| Formula | Symmetry | Functional | Result |
|---|---|---|---|
| C₁₃H₁₇N₃O | P2₁, No. 4 | r²SCAN+rVV10 | distance to the next valence band 0.00 eV |
| Tl₃Ca₂HgF₉ (thallium calcium mercury fluoride) | P-3m1, No. 164 | DFT-r2SCAN | r2SCAN gap without the coupling 4.04 eV |
| Li₂PaTaO₆ (lithium protactinium tantalum oxide) | P2₁/c, No. 14 | DFT-r2SCAN | volume 11.9 Å³ per atom |
| VPd6Cu5 | Cmmm | DFT-r2SCAN | volume 13.4 Å³ per atom |
| In5Ga | C2/m | DFT-r2SCAN | calculated band gap 0.00 eV |
| intermetallic Zr₂CoBi | P2₁/m, No. 11 | DFT-r2SCAN | states at Fermi level with spin-orbit coupling 0.55 per eV per atom |
| La₂Ir₂AsPO₂ | P4mm, No. 99 | DFT-r2SCAN | states at Fermi level with spin-orbit coupling 0.30 per eV per atom |
| Nb₃NiSi₃ (niobium nickel silicide) | C2/m, No. 12 | DFT-r2SCAN | field gradient Vzz (Ni) 3.01 ×10²¹ V/m²; field gradient's asymmetry (Ni) 0.22; quadrupole coupling size (Ni) 11.8 MHz; highest NQR line (Ni) 5.94 MHz |
| Rb₃Sc₂CrTe₆ (rubidium scandium chromium telluride) | C2/m, No. 12 | DFT-HSE06 | calculated least direct gap 1.28 eV; calculated band gap with spin-orbit coupling 0.87 eV |
| BaSrRu₄Ge₂AsP | Amm2, No. 38 | DFT-HSE06 | calculated band gap 0.00 eV |
| Li₂H₄O₂BrI | Pmm2, No. 25 | r²SCAN+D3(BJ) | calculated smallest direct gap 4.533 eV |
| SrCaO₂ (strontium calcium oxide) | R-3m, No. 166 | DFT-HSE06 | calculated least direct gap 5.19 eV; calculated band gap with spin-orbit coupling 4.93 eV; density 4.30 g/cm³; energy above competing phases 27 meV/atom |